First-principles data

compound	symmetry	method	result
Ca2Lu2Si2O9	P21/c, monoclinic	r2SCAN meta-GGA	unit cell volume (60 atoms) 787.2 Å³; volume per atom 13.12 Å³
TaRhZn2	P4mm, tetragonal	HSE12	unit cell volume 59.95 Å³; number of atoms in the cell 4
Ba3Ti2O6(O2)	Cm, monoclinic	r2SCAN meta-GGA	unit-cell volume (Z = 2) 380.1 Å³; volume per atom 14.62 Å³
TiMoC	Pmn21	DFT-LDA	unit cell volume (Z = 2) 72.20 Å³
BiPS4 (bismuth thiophosphate)	Cmcm, orthorhombic	DFT (PBEsol)	volume of the conventional unit cell (24 atoms) 590.5 Å³
Ag2Cu	P63/mmc, hexagonal	HSE06 hybrid DFT	volume of the unit cell 96.05 Å³; number of atoms in the cell 6
Zr2PdN	R-3m	r²SCAN+rVV10	unit cell volume (hexagonal axes) 188.0 Å³; number of formula units Z 3
PaNi	Cmcm, orthorhombic	DFT (PBEsol)	volume of the conventional unit cell (8 atoms) 141.8 Å³; volume per atom 17.72 Å³
Cu3Rh4Ge2	P-3m1, trigonal	DFT (PBEsol)	volume of the conventional unit cell (9 atoms) 115.8 Å³
Cs6K3Al3H4F14	Immm, orthorhombic	r2SCAN meta-GGA	cell volume V (60 atoms) 1045 Å³
InMoN2	P-3m1, trigonal	r2SCAN meta-GGA	volume of the unit cell 104.5 Å³; number of atoms in the cell 8; volume per atom 13.06 Å³
WCo4Ti5	P4/mmm, tetragonal	SevenNet-0 (machine-learned potential)	unit cell volume (10 atoms) 137.9 Å³